DFT results

melt-quenched amorphous 82.4HfO2–17.6Y2O3 (mol%)
functional: r2SCAN+rVV10
remark: a learned potential made the glass
Cahill-Pohl minimum thermal conductivity at 300 K: 0.91 W/m·K
high-temperature minimum thermal conductivity (Cahill model): 1.0 W/m·K
vL: 4.98 km s⁻¹
shear-wave velocity VS: 2.53 km s⁻¹